Calculations on PbAlO4B (Pnma) with r²SCAN+U+rVV10 yield a magnetic moment of 0.00 μB/formula unit. Calculations on BiAl15As16S48 (Cm) with optB86b-vdW yield a magnetic moment of 0.00 μB/formula unit. Calculations on PbInBa (Pnma) with DFT (r2SCAN) yield a magnetic moment of 0.00 μB/formula unit. With DFT-PBE, we obtain for AlW (P4/nmm) a magnetic moment of 0.00 μB/formula unit. Calculations on zeta-Ta4C3 with DFT-PBE yield a magnetic moment of 0.00 μB/formula unit. Calculations on Sr3Si2As4 (C2/c) with r²SCAN+rVV10 yield a magnetic moment of 0.00 μB/formula unit. Calculations on HfAlInO5 (P2/m) with r²SCAN+rVV10 yield a magnetic moment of 0.00 μB/formula unit. With r²SCAN+U, we obtain for Sr4Fe2Ti2O11 (Cmmm) a magnetic moment of 0.00 μB/formula unit. Calculations on Al2ZnO4 spinel with DFT (r2SCAN) yield a magnetic moment of 0.00 μB/formula unit. With hybrid DFT (HSE06), we obtain for Ir7Mn2 (P-31m) (remark: not the ground state) a magnetic moment of 6.88 μB/formula unit. With PBEsol+SOC, we obtain for PtPdFe2Te8 (C2/m) (remark: another spin order may be lower) a magnetic moment of 1.40 μB/formula unit. With HSE06+D3, we obtain for Th2KS4Cl (I4/mcm) a magnetic moment of 0.00 μB/formula unit.